First-principles data

SrIrGa6 [P4/mmm] by r2SCAN => interband imaginary permittivity ε″ at 3 eV 13, interband imaginary permittivity ε″ at 5 eV 7.1
MgBi2 [I4/mmm] by r²SCAN+rVV10 => interband imaginary permittivity ε″ at 0.5 eV 26, interband imaginary permittivity ε″ at 0.75 eV 31, interband imaginary permittivity ε″ at 1 eV 21, interband imaginary permittivity ε″ at 1.25 eV 14, interband imaginary permittivity ε″ at 1.5 eV 14, interband imaginary permittivity ε″ at 2 eV 12
CaY5N6 [C2/m] by r2SCAN => interband imaginary permittivity ε″ at 3 eV 3.8, interband imaginary permittivity ε″ at 5 eV 3.1
InTiS2 [C2/m] by r2SCAN => interband imaginary permittivity ε″ at 3 eV 6.7, interband imaginary permittivity ε″ at 5 eV 8.5
LaYGa2 [Fm-3m] by r2SCAN => interband imaginary permittivity ε″ at 3 eV 14, interband imaginary permittivity ε″ at 5 eV 5.2
La2GeTe [R-3m] by r²SCAN+rVV10 => interband imaginary permittivity ε″ at 0.5 eV 16, interband imaginary permittivity ε″ at 0.75 eV 13, interband imaginary permittivity ε″ at 1 eV 12, interband imaginary permittivity ε″ at 1.25 eV 12, interband imaginary permittivity ε″ at 1.5 eV 12, interband imaginary permittivity ε″ at 2 eV 6.7
Ca2Rh3IrSn4 [P-4m2] by r2SCAN => interband imaginary permittivity ε″ at 0.5 eV 90, interband imaginary permittivity ε″ at 0.75 eV 47, interband imaginary permittivity ε″ at 1 eV 38, interband imaginary permittivity ε″ at 1.25 eV 27, interband imaginary permittivity ε″ at 1.5 eV 21, interband imaginary permittivity ε″ at 2 eV 12
CuAu4 [C2/m] by r2SCAN => interband imaginary permittivity ε″ at 3 eV 7.1, interband imaginary permittivity ε″ at 5 eV 4.9
monoclinic Ni3Se4 by r2SCAN => interband imaginary permittivity ε″ at 0.5 eV 67, interband imaginary permittivity ε″ at 0.75 eV 38, interband imaginary permittivity ε″ at 1 eV 32, interband imaginary permittivity ε″ at 1.25 eV 30, interband imaginary permittivity ε″ at 1.5 eV 29, interband imaginary permittivity ε″ at 2 eV 18
La3Rh2Ir [C2/m] by r2SCAN => interband imaginary permittivity ε″ at 3 eV 18, interband imaginary permittivity ε″ at 5 eV 9.5
Zr2TaZn [P4/mmm] by r2SCAN => interband imaginary permittivity ε″ at 3 eV 15, interband imaginary permittivity ε″ at 5 eV 10
TiNi2Ir [P4/mmm] by r2SCAN => interband imaginary permittivity ε″ at 0.5 eV 25, interband imaginary permittivity ε″ at 0.75 eV 29, interband imaginary permittivity ε″ at 1 eV 34, interband imaginary permittivity ε″ at 1.25 eV 37, interband imaginary permittivity ε″ at 1.5 eV 37, interband imaginary permittivity ε″ at 2 eV 58